CsNaCd2Sb2 (space group P-3m1)
functional: DFT (PBEsol)
K$_{0}$: 26 GPa

amorphous As$_{46}$Te$_{54}$ (at.%)
functional: r²SCAN+rVV10
remark: a learned potential made the glass
density d: 5.35 g cm⁻³

SrAg2Zn9 (space group R-3m)
functional: r2SCAN meta-GGA
principal component of the electric field gradient at the strontium site: 1.38 ×10²¹ V/m²
Sr quadrupolar asymmetry parameter η$_{Q}$: 0.00
magnitude of C$_{Q}$(Sr): 10.2 MHz
highest NQR transition frequency for Sr: 1.69 MHz
principal component of the electric field gradient at the silver site: -0.11 ×10²¹ V/m²
Ag quadrupolar asymmetry parameter η$_{Q}$: 0.00

C$_{26}$H$_{28}$N$_{6}$O$_{4}$S$_{2}$ (space group P$\bar{1}$)
functional: HSE06 hybrid DFT
computed min. direct gap: 3.82 eV
computed electronic band gap E$_{g}$ with SOC included: 3.80 eV

ordered Hf$_{1.5}$Zr$_{0.5}$N (space group P$\bar{3}$m1)
functional: r2SCAN meta-GGA
reflectivity at 450 nm: 42 %
reflectivity at 550 nm: 46 %
reflectivity at 633 nm: 44 %
reflectivity at 650 nm: 44 %

Hf(0001) on BaF2(111) (fluorite structure)
functional: r²SCAN+rVV10
vertical distance across the interface: 1.88 Å

Zn0.3125Cd0.6875Se/Hg0.4375Zn0.25Mg0.3125S0.3125Se0.6875 on InP(001)
functional: HSE06+SOC
electron barrier from Zn$_{0.3125}$Cd$_{0.6875}$Se into Hg$_{0.4375}$Zn$_{0.25}$Mg$_{0.3125}$S$_{0.3125}$Se$_{0.6875}$: -0.230 eV
hole barrier from Zn$_{0.3125}$Cd$_{0.6875}$Se into Hg$_{0.4375}$Zn$_{0.25}$Mg$_{0.3125}$S$_{0.3125}$Se$_{0.6875}$: 0.143 eV
computed energy gap of Zn$_{0.3125}$Cd$_{0.6875}$Se: 1.56 eV
computed energy gap of Hg$_{0.4375}$Zn$_{0.25}$Mg$_{0.3125}$S$_{0.3125}$Se$_{0.6875}$: 1.47 eV

Ni$_{3}$FeSe$_{4}$ (space group P$\bar{3}$m1)
functional: r2SCAN meta-GGA
computed band gap: 0.00 eV

hexagonal La2O3 (space group P-3m1), electrons
functional: HSE06+SOC
absolute Seebeck coefficient S(T = 900 K) at doping level N = 1e+18 cm⁻³: -785 uV/K
absolute Seebeck coefficient S(T = 900 K) at doping level N = 1e+19 cm⁻³: -586 uV/K
absolute Seebeck coefficient S(T = 900 K) at doping level N = 1e+20 cm⁻³: -389 uV/K
absolute Seebeck coefficient S(T = 900 K) at doping level N = 1e+21 cm⁻³: -199 uV/K

Hf$_{2}$NiB$_{2}$ (space group Cmmm)
functional: r2SCAN meta-GGA
D(E$_{F}$) with spin-orbit interaction: 0.42 per eV per atom
cohesion energy calculated with SO coupling: 6.55 eV per atom

kesterite Cu2ZnGeS4 (space group I-4), +1.5% biaxial strain in the (110) plane
functional: HSE06 hybrid DFT
lowest optical-branch frequency at the BZ center (negative for an imaginary mode): 74.19 cm^-1

MgSe(100) [Fm$\bar{3}$m] covered by La$_{2}$Si$_{2}$O$_{7}$(011) [P2$_{1}$/c]
functional: r²SCAN+rVV10
work of separation: 0.82 J/m^2
minimum interfacial distance: 2.05 Å
interface dipole potential step ΔV: -3.20 eV

half-Heusler NaMgP (space group F-43m)
functional: HSE06 hybrid DFT
computed band gap: 2.37 eV

LuTeCl (space group P4/nmm)
functional: SevenNet-l3i5 (machine-learned potential)
remark: without LO-TO splitting
highest Γ-point phonon frequency: 250 cm^-1

Pb$_{6}$SSe$_{5}$ (space group C2/m), +0.5% isotropic strain within the (100) plane
functional: DFT (PBEsol)
lowest optical-branch frequency at the BZ center (negative for an imaginary mode): 35.74 cm^-1

Sr$_{2}$GaTaO$_{6}$ (space group I4/m), conduction-band electrons
functional: r²SCAN+SOC
absolute Seebeck coefficient S(T = 300 K) at doping level N = 1e+18 cm⁻³: -592 uV/K
absolute Seebeck coefficient S(T = 300 K) at doping level N = 1e+19 cm⁻³: -396 uV/K
absolute Seebeck coefficient S(T = 300 K) at doping level N = 1e+20 cm⁻³: -217 uV/K
absolute Seebeck coefficient S(T = 300 K) at doping level N = 1e+21 cm⁻³: -93 uV/K